[SevenNet-0 (machine-learned potential)] Heusler ScPt₂In: cell volume (16 atoms) = 287.7 Å³